Calculated properties

| Formula | Space group | Functional | Unit cell volume [Å³] | Number of formula units Z |
|---|---|---|---|---|
| In<sub>3</sub>GaTe<sub>4</sub> | P3m1 | r2SCAN+D3(BJ) | 275.6 | 1 |